When monoclinic Mg-Ag-Ga compound Mg4Ag3Ga2 in C2/m is calculated with r2SCAN, the DOS at the Fermi level is 0.26 per eV per atom. When orthorhombic Nb-V-Mo compound NbV6Mo in Amm2 is calculated with r2SCAN, the DOS at the Fermi level is 1.30 per eV per atom. We ran r2SCAN on α-Ni2P2Th and found that its DOS at the Fermi level is 0.48 per eV per atom. We ran r2SCAN on hexagonal Lu-Pb compound Lu5Pb3 in P6_3/mcm and found that its DOS at the Fermi level is 0.49 per eV per atom. We ran r2SCAN on rhombohedral Mg-Zn compound Mg4Zn3 in R-3 and found that its DOS at the Fermi level is 0.28 per eV per atom. When tetragonal Pt-In compound PtIn4 in P4/mmm is calculated with r2SCAN, the DOS at the Fermi level is 0.43 per eV per atom. When BaSrCa2Pt in P4/mmm is calculated with r2SCAN, the DOS at the Fermi level is 0.63 per eV per atom. When tetragonal Mn-Pd-Au compound MnPd4Au4 in I4/mmm is calculated with r2SCAN, the DOS at the Fermi level is 0.32 per eV per atom. When Au2MnAl in Fm-3m is calculated with r2SCAN, the DOS at the Fermi level is 0.36 per eV per atom. We ran r2SCAN on Ir2InSi2 in I4/mmm and found that its DOS at the Fermi level is 0.29 per eV per atom. When rhombohedral Al8C3N4 in R-3m is calculated with r2SCAN, the DOS at the Fermi level is 0.092 per eV per atom. We ran r2SCAN on tetragonal Hf-Nb-Au compound Hf2NbAu in P4/mmm and found that its DOS at the Fermi level is 0.88 per eV per atom. We ran r2SCAN+rVV10 on orthorhombic NiSe4Ta2Te in Cmcm and found that its DOS at the Fermi level is 0.23 per eV per atom. We ran r2SCAN on orthorhombic La-Co-Zn compound La5Co2Zn2 in Cmce and found that its DOS at the Fermi level is 0.69 per eV per atom. We ran r2SCAN on monoclinic Zr-Pd-Ga compound Zr3Pd2Ga4 in C2/m and found that its DOS at the Fermi level is 0.60 per eV per atom. We ran r2SCAN on tetragonal Y-Ni-Au-Al compound Y2NiAu3Al4 in P-4m2 and found that its DOS at the Fermi level is 0.48 per eV per atom. We ran r2SCAN+rVV10 on tetragonal As2SbSr2 in P4/mbm and found that its DOS at the Fermi level is 0.56 per eV per atom. We ran r2SCAN+rVV10 on YBi in P63/mmc and found that its DOS at the Fermi level is 0.14 per eV per atom. We ran r2SCAN on BaSrGa3 in Cmcm and found that its DOS at the Fermi level is 0.69 per eV per atom. When orthorhombic strontium iridium boride (SrIrB) in Cmce is calculated with r2SCAN, the DOS at the Fermi level is 0.27 per eV per atom. When tetragonal Pr-Pd-In compound Pr2Pd2In in P4/mbm is calculated with r2SCAN, the DOS at the Fermi level is 0.58 per eV per atom. When tetragonal samarium rhodium boride (SmRh4B4) in P4_2/nmc is calculated with r2SCAN, the DOS at the Fermi level is 0.50 per eV per atom. We ran r2SCAN+rVV10 on tetragonal yttrium manganese boride (YMnB) in P4/nmm and found that its DOS at the Fermi level is 0.54 per eV per atom. We ran r2SCAN on orthorhombic Mg-Cu-Al compound MgCu5Al7 in Imm2 and found that its DOS at the Fermi level is 0.25 per eV per atom. When cubic Mn-Ni-In compound MnNi4In in F-43m is calculated with r2SCAN, the DOS at the Fermi level is 0.60 per eV per atom. When tetragonal Mn3O2Sb2Sr2 in I4/mmm is calculated with r2SCAN, the DOS at the Fermi level is 0.23 per eV per atom. When tetragonal Y-Mg-Al compound Y5MgAl4 in P4/mmm is calculated with r2SCAN, the DOS at the Fermi level is 0.44 per eV per atom. We ran r2SCAN on rhombohedral Sc-Mg-Ir-Ga compound Sc4MgIr2Ga in R-3m and found that its DOS at the Fermi level is 0.53 per eV per atom. When hexagonal lanthanum iridium aluminum germanide (La3IrAl3Ge2) in P-62m is calculated with r2SCAN, the DOS at the Fermi level is 0.27 per eV per atom. When orthorhombic uranium tungsten boride (UWB4) in Cmmm is calculated with r2SCAN, the DOS at the Fermi level is 0.38 per eV per atom. When hexagonal Zr-Mn-Bi compound Zr6MnBi2 in P-62m is calculated with r2SCAN, the DOS at the Fermi level is 0.55 per eV per atom. We ran r2SCAN on trigonal Fe-Co-Ga compound FeCo3Ga2 in P-3m1 and found that its DOS at the Fermi level is 0.25 per eV per atom.